Computed values

According to dielectric-dependent PBE0, amorphous Ta₀.₈Si₀.₂O₂.₄ on Si (remark: a learned potential made the glass; this method failed its lab check) has a theoretical electronic band gap of the insulating layer of 6.054 eV.
At the dielectric-dependent PBE0 level, amorphous Nb₀.₆Ta₀.₄O₂.₅ on Si (remark: a learned potential made the glass; this method failed its lab check) shows a theoretical electronic band gap of the insulating layer of 5.055 eV.
According to dielectric-dependent PBE0, amorphous Ti₀.₉B₀.₁O₁.₉₅ on 4H-SiC (remark: a learned potential made the glass) has a theoretical electronic band gap of the insulating layer of 4.667 eV.
At the dielectric-dependent PBE0 level, amorphous Hf0.7Zn0.3O1.7 on 4H-SiC (remark: a learned potential made the glass) shows a theoretical electronic band gap of the insulating layer of 5.577 eV.
At the dielectric-dependent PBE0 level, amorphous Al₀.₉Nb₀.₁O₁.₆ on GaN (remark: a learned potential made the glass) shows a theoretical electronic band gap of the insulating layer of 6.92 eV.